First-principles data

hexagonal Ta4C2SiGe (#187)
functional: HSE06
lowest zone-center optical phonon frequency (negative if imaginary): 82.71 cm^-1

ScGeSbTe4 (R3m), +1.5% biaxial strain in the (0001) plane
functional: rVV10
lowest zone-center optical phonon frequency (negative if imaginary): 33.25 cm^-1

tetragonal ScRhAu2 (#123), uniaxial strain ∥ [110]: +3%
functional: HSE06
lowest zone-center optical phonon frequency (negative if imaginary): 95.71 cm^-1

tetragonal Cu8Co (#139)
functional: PET-OMat-S (machine-learned potential)
lowest zone-center optical phonon frequency (negative if imaginary): -56.90 cm^-1

tetragonal NaAuZn2Sn (#107), constrained to the SrAuZn2Sn lattice
functional: HISS
lowest zone-center optical phonon frequency (negative if imaginary): 29.98 cm^-1

tetragonal MoNiAl2 (#123)
functional: SevenNet-l3i5 (machine-learned potential)
remark: doubtful: it relaxed to a cell whose proportions differ from the given one's by over 8%
lowest zone-center optical phonon frequency (negative if imaginary): 139.1 cm^-1

orthorhombic ZrTa3Ga2 (#42)
functional: PET-OMat-S (machine-learned potential)
lowest zone-center optical phonon frequency (negative if imaginary): 61.02 cm^-1

tetragonal FeNi5 (#123)
functional: MACE-MPA-0 (machine-learned potential)
lowest zone-center optical phonon frequency (negative if imaginary): 108.2 cm^-1

rhombohedral CdTlP3O6 (#146)
functional: r2SCAN
lowest zone-center optical phonon frequency (negative if imaginary): 55.27 cm^-1
average high-frequency dielectric constant: 3.469
direction-averaged n(0): 1.862
optical anisotropy Δn (n_e − n_o): 0.014

tetragonal Sr3AsFBr2 (#123)
functional: r2SCAN
lowest zone-center optical phonon frequency (negative if imaginary): -156.4 cm^-1
average high-frequency dielectric constant: 3.916
direction-averaged n(0): 1.979

monoclinic ordered Sr0.5Ca0.5I2 (#10), (100) plane strained biaxially by +2%, remaining dimensions unchanged
functional: rVV10
lowest zone-center optical phonon frequency (negative if imaginary): 35.27 cm^-1

trigonal KRhS2 (#164)
functional: r2SCAN
lowest zone-center optical phonon frequency (negative if imaginary): 107.0 cm^-1
κ_ph(300 K) perpendicular to the c axis: 18.28 W/m·K
lattice thermal conductivity parallel to c (300 K): 4.788 W/m·K

triclinic AgGaCl3Br (#1), uniaxial strain ∥ [100]: -1%
functional: HSE06
lowest zone-center optical phonon frequency (negative if imaginary): 24.52 cm^-1

cubic Zn3Y (#221)
functional: WC
lowest zone-center optical phonon frequency (negative if imaginary): -74.39 cm^-1

BaAgBiTe3 (P21/m)
functional: r2SCAN
lowest zone-center optical phonon frequency (negative if imaginary): 25.73 cm^-1
lattice thermal conductivity (κ_xx + κ_yy + κ_zz)/3 at 300 K: 0.773 W/m·K
mean phonon thermal conductivity κ_ph at 300 K, excluding phonon-isotope scattering: 0.774 W/m·K

Ga3Te2Se2 (C2/m)
functional: PBEsol
lowest zone-center optical phonon frequency (negative if imaginary): 20.65 cm^-1

tetragonal Ca2PdH4 (#139)
functional: WC
lowest zone-center optical phonon frequency (negative if imaginary): 125.4 cm^-1

cubic ordered Al0.25In0.75Se (#221), constrained to the AlIn3Te4 lattice
functional: LDA
lowest zone-center optical phonon frequency (negative if imaginary): -132.7 cm^-1

trigonal In5GaAs2Sb4 (#156)
functional: r2SCAN
lowest zone-center optical phonon frequency (negative if imaginary): 24.34 cm^-1

cubic WRu2Zn (#225), pressure: 7.5 GPa
functional: vdW-DF3-opt1
lowest zone-center optical phonon frequency (negative if imaginary): 146.8 cm^-1

BiSeCl (Pmmn)
functional: r2SCAN+D3(BJ)
lowest zone-center optical phonon frequency (negative if imaginary): -52.30 cm^-1

monoclinic PbP2O6 (#12)
functional: r2SCAN
lowest zone-center optical phonon frequency (negative if imaginary): -547.5 cm^-1
average high-frequency dielectric constant: 3.130
direction-averaged n(0): 1.769
experimental value: PbP2O6 (amorphous): refractive index 1.772 (at 546.1 nm)

tetragonal TiCuAl2 (#123)
functional: HSE06
lowest zone-center optical phonon frequency (negative if imaginary): 158.8 cm^-1

Al6P5As (P-4m2)
functional: PET-OMAD-S (machine-learned potential)
lowest zone-center optical phonon frequency (negative if imaginary): 73.97 cm^-1
lattice thermal conductivity (κ_xx + κ_yy + κ_zz)/3 at 300 K: 41.29 W/m·K
κ_ph(300 K) perpendicular to the c axis: 46.60 W/m·K
lattice thermal conductivity parallel to c (300 K): 30.68 W/m·K
mean phonon thermal conductivity κ_ph at 300 K, excluding phonon-isotope scattering: 41.29 W/m·K

orthorhombic AgInSb2 (#25)
functional: PBEsol
lowest zone-center optical phonon frequency (negative if imaginary): -41.33 cm^-1

MgTaBi (P4/nmm)
functional: PET-OMat-S (machine-learned potential)
lowest zone-center optical phonon frequency (negative if imaginary): 53.22 cm^-1

S (Cmme), at 1.5 GPa
functional: PET-OMat-S+D3(BJ) (machine-learned potential)
remark: doubtful: it relaxed to a cell whose proportions differ from the given one's by over 8%
lowest zone-center optical phonon frequency (negative if imaginary): 126.1 cm^-1

tetragonal TiPtPd2 (#123), constrained to the HfPtPd2 lattice
functional: PBEsol
lowest zone-center optical phonon frequency (negative if imaginary): 99.32 cm^-1

InPbO3 (P-31m)
functional: MACE-MPA-0 (machine-learned potential)
lowest zone-center optical phonon frequency (negative if imaginary): -52.00 cm^-1

BaCrNiAs2 (I-4m2), +2.4% biaxial strain in the (100) plane
functional: r2SCAN
remark: doubtful
lowest zone-center optical phonon frequency (negative if imaginary): 73.93 cm^-1

tetragonal Tl3BiSe4 (#139)
functional: r2SCAN
lowest zone-center optical phonon frequency (negative if imaginary): -41.29 cm^-1

tetragonal AgAuSn4 (#123)
functional: PBEsol
lowest zone-center optical phonon frequency (negative if imaginary): 36.01 cm^-1